Computed values

DFT-r2SCAN gives SrHfSi2O7 (C2) an electron Frohlich coupling of 2.70, an electron polaron binding of 168 meV, an electron polaron mass of 0.91 m_e, a hole Frohlich coupling of 6.75 and a mean longitudinal polar phonon of 60 meV. DFT-r2SCAN predicts that Na3Mg(CO3)(PO4) (P21/m) has an electron Frohlich coupling of 3.47, an electron polaron binding of 206 meV, an electron polaron mass of 1.3 m_e and a mean longitudinal polar phonon of 56 meV. DFT-r2SCAN gives CaSnTeO6 (P312) an electron Frohlich coupling of 1.84, an electron polaron binding of 122 meV, an electron polaron mass of 0.61 m_e, a hole Frohlich coupling of 5.69 and a mean longitudinal polar phonon of 65 meV. DFT-r2SCAN predicts that Pb2YSbO6 (C2/c) has an electron Frohlich coupling of 2.04, an electron polaron binding of 102 meV, an electron polaron mass of 0.67 m_e and a mean longitudinal polar phonon of 49 meV. DFT-r2SCAN predicts that BaZn2(BO3)2 (P-1) has an electron Frohlich coupling of 3.71, an electron polaron binding of 151 meV, an electron polaron mass of 1.2 m_e, a hole Frohlich coupling of 10.2 and a mean longitudinal polar phonon of 38 meV. DFT-r2SCAN gives LuBiO4 (C2/c) an electron Frohlich coupling of 1.15, an electron polaron binding of 58 meV, an electron polaron mass of 0.37 m_e, a hole Frohlich coupling of 3.81, a hole polaron binding of 201 meV and a hole polaron mass of 8.1 m_e. DFT-r2SCAN predicts that Tb3CuSiS7 (P63) has an electron Frohlich coupling of 1.44, an electron polaron binding of 46 meV, an electron polaron mass of 0.94 m_e, a hole Frohlich coupling of 1.92, a hole polaron binding of 61 meV and a hole polaron mass of 1.7 m_e. DFT-r2SCAN gives LiSiON (Pca21) an electron Frohlich coupling of 1.49, an electron polaron binding of 149 meV, an electron polaron mass of 0.67 m_e, a hole Frohlich coupling of 3.56, a hole polaron binding of 367 meV and a hole polaron mass of 6.8 m_e. DFT-r2SCAN predicts that Ca4GeP4 (P42/nmc) has an electron Frohlich coupling of 0.827, an electron polaron binding of 32 meV, an electron polaron mass of 0.60 m_e, a hole Frohlich coupling of 1.14, a hole polaron binding of 44 meV and a hole polaron mass of 1.3 m_e. r2SCAN+rVV10 and r2SCAN gives orthorhombic Sb2Se3 an electron Frohlich coupling of 1.06, an electron polaron binding of 18 meV, an electron polaron mass of 0.48 m_e, a hole Frohlich coupling of 1.30, a hole polaron binding of 23 meV and a hole polaron mass of 0.85 m_e. r2SCAN+rVV10 and r2SCAN gives C5H9LuN2O8 (C2221) an electron Frohlich coupling of 10.8 and a mean longitudinal polar phonon of 45 meV. DFT-r2SCAN gives AgCuGa2Se4 (I-4) an electron Frohlich coupling of 0.161, an electron polaron binding of 4.6 meV, an electron polaron mass of 0.085 m_e, a hole Frohlich coupling of 0.379, a hole polaron binding of 11 meV and a mean longitudinal polar phonon of 28 meV.